[DD-RSH-CAM] monoclinic Ag2HgSiSSe3 (Cm, No. 8): computed bandgap energy = 1.22 eV
[HSE06] RbK3U2Te6 (C2/m): computed bandgap energy = 1.91 eV
[sX-LDA] monoclinic ordered Ba0.5Sr0.5O2 (C2/m, No. 12), at 8 GPa: computed bandgap energy = 4.03 eV
[HSE06] Na3TaSe3S (R3m): computed bandgap energy = 3.70 eV
[r2SCAN] IrCu, (100)-oriented slab, thickness ≈ 11 Å, indexed as {111} in the underlying cubic cell, Ag substituted for the outermost Cu: computed bandgap energy = 0.00 eV
[r2SCAN] orthorhombic K2PdPtO4 (Amm2, No. 38): computed bandgap energy = 0.59 eV
[HSE06] Te2Se (P63mc): computed bandgap energy = 0.80 eV
[r²SCAN+U] monoclinic K3TiV2O8 (C2/m, No. 12): computed bandgap energy = 0.70 eV